DFT results

Task: estimate the HSE06 result for SrMg2Cu2 (space group I4/mmm).
Answer: theoretical band gap 0.00 eV

Q: What does MS0 give for Ge2SiC (space group R-3m) (at 1.5 GPa)?
A: The theoretical band gap is 0.00 eV.

Q: What does r²SCAN give for Mn2AuGa (space group P4/mmm)?
A: The Mn spin moment magnitude (with SOC) is 3.94 Bohr magnetons.

Q: What does r2SCAN+rVV10 give for the (100) facet of Cr3Si-type Mo3Si?
A: The surface energy σ is 3.12 J/m².

Task: estimate the r²SCAN result for ScIrSn2 (space group Cmcm).
Answer: free-carrier plasma energy without interband screening 2.84 eV, lowest unscreened intraband plasma energy over electric-field directions 2.53 eV, lowest volume plasmon energy Ep 15.60 eV, absorptance averaged over the solar spectrum in the opaque limit 45 %, T_vis of a 10 nm film 22 % and spectral width of the indefinite-permittivity range 0.00 eV

Task: estimate the r²SCAN result for NbPt9Cu2 (space group P4/mmm).
Answer: electric field gradient Vzz at Nb -0.70 ×10²¹ V/m², niobium electric field gradient (EFG) asymmetry parameter 0.00, magnitude of CQ(Nb) 5.38 MHz, highest-frequency Nb NQR line 0.896 MHz, electric field gradient Vzz at Cu 0.47 ×10²¹ V/m² and copper electric field gradient (EFG) asymmetry parameter 0.00

Q: What does r²SCAN give for Rb2CuP (space group Cmcm)?
A: The reciprocal of the direction-averaged inverse hole effective mass is 1.773 m0.

Task: estimate the HSE06 result for Cr3Co4Ge2 (space group P-3m1) (remark: doubtful: the cell isn't fully relaxed).
Answer: mean density of states in a window of roughly ±0.2 eV centred on EF 0.265 states/eV per atom, spin polarization near the Fermi level 65.92 % and maximum local spin moment 2.808 Bohr magnetons